Computed values

| compound | symmetry | functional | result |
|---|---|---|---|
| Sn2Pb3SeTe4 | R-3m, No. 166 | r²SCAN | unit cell volume (hexagonal axes, 30 atoms) 982.1 Å³ |
| LuB3O6 | Cc, No. 9 | r²SCAN | unit cell volume 418.0 Å³; number of formula units Z 4; volume per atom 10.45 Å³ |